Computed values

Calculations on SiC in P6₃, no. 173 with r²SCAN yield a cell volume (28 atoms) of 299.3 Å³.

Calculations on LaRuZn in P2₁/c, no. 14 with r²SCAN yield a volume of the conventional unit cell of 254.6 Å³ and a number of atoms in the cell of 12.

Calculations on KSnFBr2 in P21/m with rVV10 yield a volume of the unit cell (10 atoms) of 275.1 Å³.

With PET-OMat-S (machine-learned potential), we obtain for ErSbO₄ in I4̄m2, no. 119 a conventional cell volume (12 atoms) of 180.5 Å³.

With vdW-DF2, we obtain for zinc blende AlSb a unit cell volume (8 atoms) of 262.3 Å³.

Calculations on RuFe₃Cd₄ in P4/mmm, no. 123 with HSE06 (remark: doubtful: the cell isn't fully relaxed) yield a unit-cell volume of 136.7 Å³, a number of atoms in the cell of 8 and a volume per atom of 17.09 Å³.

With r²SCAN, we obtain for Na₃AsS₄ in P4̄3m, no. 215 a volume of the unit cell of 320.4 Å³ and a number of atoms in the cell of 8.

With PBEsol+D3(BJ), we obtain for AsAlO₃ in R3m, no. 160 a cell volume V (hexagonal axes, 15 atoms) of 163.4 Å³.